Q: What does r²SCAN+rVV10 give for MoO3 (molybdenum(VI) oxide) (Cmcm, #63)?
A: The bulk modulus (K) is 38 GPa.

Q: What does r2SCAN meta-GGA give for CsPb(CO3)F (cesium lead carbonate fluoride) (P-6m2, #187)?
A: The bulk modulus (K) is 49 GPa.

Task: estimate the r2SCAN meta-GGA result for Ca2PO3N (Pnma).
Answer: bulk modulus (K) 100 GPa

Task: estimate the r²SCAN+rVV10 result for CuN3 (copper(I) azide) (I4_1/amd, #141).
Answer: bulk modulus (K) 22 GPa
Experimentally, CuN3 (I41/a) has a bulk modulus of 23 GPa.